Calculated properties

Compound; Space group; Functional; Result
NaHoNiWO6; P21; r²SCAN+U; "unit cell volume 225.0 Å³; number of formula units Z 2"
In₃AlP₄; P-4m2; PET-OMAD-S (machine-learned potential); "conventional cell volume 192.4 Å³; number of atoms in the cell 8"
MoGaF₆; Fm-3m; r2SCAN; unit-cell volume (32 atoms) 488.6 Å³
CdYZn₄; P6/mmm; HSE06; "volume of the unit cell (6 atoms) 112.7 Å³; volume per atom 18.79 Å³"
GaAl2P3; Immm; PBEsol; "cell volume V 194.1 Å³; number of formula units Z 2"
HfPtSe₄; P2/m; PBE+D3(BJ); conventional cell volume (Z = 1) 134.3 Å³
Zr₇Ir₂Te₂; Imm2; r2SCAN; "unit-cell volume 488.8 Å³; number of atoms in the cell 22; volume per atom 22.22 Å³"
LaCuGe₂Si; I4mm; r2SCAN; "cell volume 190.0 Å³; number of formula units Z 2"
PbS2; P-3m1; vdW-DF-cx; unit cell volume (Z = 1) 66.90 Å³
PtZnGe; P4/nmm; r2SCAN; cell volume V (6 atoms) 93.90 Å³
TiCoB; Pnma; r2SCAN; "cell volume V 122.6 Å³; number of atoms in the cell 12"
Cr(BF₄)F₂; P-42m; r²SCAN+U; "unit cell volume (8 atoms) 86.80 Å³; volume per atom 10.85 Å³"